{"compound": "Er2MgGa2", "space_group": "P4/mbm", "method": "DFT (r2SCAN)", "rigidity modulus [GPa]": 46, "Young's modulus [GPa]": 113}
{"compound": "rhombohedral Zn₃Rh₃O₈", "space_group": "R3̄m", "method": "DFT (r2SCAN)", "rigidity modulus [GPa]": 60.9, "Young's modulus [GPa]": 165, "Poisson's ratio": 0.35, "ρ [g cm⁻³]": 6.86, "bulk modulus (K) [GPa]": 188, "AU": 0.25}
{"compound": "Y2ZrPd3Al3", "space_group": "Amm2", "method": "DFT (r2SCAN)", "rigidity modulus [GPa]": 38.3, "Young's modulus [GPa]": 103, "Poisson's ratio": 0.35, "ρ [g cm⁻³]": 6.45, "bulk modulus (K) [GPa]": 112, "AU": 1.4}
{"compound": "tetragonal Sr₂Ir₆TlGe₂Si₂As₂", "space_group": "I4/mmm", "method": "DFT (r2SCAN)", "rigidity modulus [GPa]": 46, "Young's modulus [GPa]": 116}
{"compound": "cubic Ca₂ZnSn", "space_group": "Fm3̄m", "method": "DFT (r2SCAN)", "rigidity modulus [GPa]": 30.7, "Young's modulus [GPa]": 72.7, "Poisson's ratio": 0.19, "ρ [g cm⁻³]": 4.13, "bulk modulus (K) [GPa]": 38.5, "AU": 0.15}
{"compound": "hexagonal LiMg₆Ga₃", "space_group": "P6₃mc", "method": "DFT (PBEsol)", "rigidity modulus [GPa]": 19, "Young's modulus [GPa]": 49}
{"compound": "tetragonal Hf₄PtAg", "space_group": "P4/mmm", "method": "r2SCAN+rVV10", "rigidity modulus [GPa]": 61, "Young's modulus [GPa]": 160}
{"compound": "tetragonal CaScAu₂", "space_group": "P4/mmm", "method": "DFT (r2SCAN)", "rigidity modulus [GPa]": 28.4, "Young's modulus [GPa]": 75.8, "Poisson's ratio": 0.34, "ρ [g cm⁻³]": 9.30, "bulk modulus (K) [GPa]": 77.4, "AU": 0.12}